When IrInSn in F-43m is calculated with r²SCAN, the ρ is 11.07 g/cc, the cohesive energy (E$_{coh}$) is 4.55 eV/atom and the DOS at the Fermi level is 0.50 per eV per atom. When a sheet of Janus PtSSe in P3m1 (1 layer) is calculated with rev-vdW-DF2, the cleavage energy is 0.48 J m-2. We ran anisotropic Eliashberg theory in PBEsol on CuPdH in P4/mmm and found that its superconducting critical temperature T$_{c}$ (anisotropic Migdal–Eliashberg) is 0.2 K. We ran GGA-PBEsol on alpha-ThSi2-type lanthanum disilicide and found that its density of states N(E) averaged over approximately E$_{F}$ ± 0.2 eV is 0.512 states/eV per atom, its G$_{H}$ is 39.16 GPa, its E$_{Hill}$ is 102.0 GPa, its C$_{11}$ is 121.5 GPa, its C$_{12}$ is 50.51 GPa and its C$_{13}$ is 76.46 GPa. When Na2LiN3O6 in Imm2 is calculated with PBE+D3(BJ), the effective mass of electrons is 4.46 m_e. When a two-dimensional crystal of ZrHf$_{2}$Se$_{6}$ is calculated with GGA-PBE, the hole eff. mass (directional harmonic avg.) is 0.153 m_e. When Al$_{3}$InNAs$_{3}$ in Cm (biaxial ε$_{∥}$ = +1%, (001) plane) is calculated with HSE06@PBE, the calculated VBM–CBM gap is 1.11 eV. When Os2Ir3Be4 in I4/mmm is calculated with r²SCAN, the ρ is 16.37 g/cc, the cohesive energy (E$_{coh}$) is 6.32 eV/atom and the DOS at the Fermi level is 0.43 per eV per atom. We ran r2SCAN+rVV10 on GeICl in Pnma (remark: without LO-TO splitting) and found that its ω$_{max}$(Γ) is 298 1/cm. We ran r2SCAN+rVV10 on Hg$_{2}$Y in P6/mmm and found that its net magnetization is 0.08 μ_B/atom. As measured, NaMnCl3 (R-3) has a density of 2.62 g/cm³ (ilmenite type, 293 K, immersion in toluene). When ilmenite-type sodium manganese trichloride is calculated with r2SCAN+U+rVV10, the ρ is 2.68 g/cc and the signed distance to the hull of all other phases (positive above) is 4 meV atom⁻¹. We ran r²SCAN on Co$_{4}$RbO$_{8}$ in P6$_{3}$/mmc and found that its ρ is 4.10 g/cc, its signed distance to the hull of all other phases (positive above) is 33 meV atom⁻¹, its cohesive energy (E$_{coh}$) is 4.56 eV/atom and its DOS at the Fermi level is 0.32 per eV per atom.